First-principles data

Calculations on Rh$_{3}$Sc$_{5}$ (#65) with DFT-r2SCAN yield an energy above the convex hull of 103 meV/atom, a cohesive energy per atom of 5.28 eV per atom, a total density of states (TDOS) at E$_{F}$ of 0.34 per eV per atom, an unenhanced Sommerfeld coefficient γ of 6.48 mJ/(mol K²) and a ρ$_{calc}$ of 6.14 g/cm³.
With PBEsol+DMFT, we obtain for InNi$_{2}$Nb (#123) an electronic specific heat coefficient C$_{el}$/T of 9.084 mJ/(mol K²).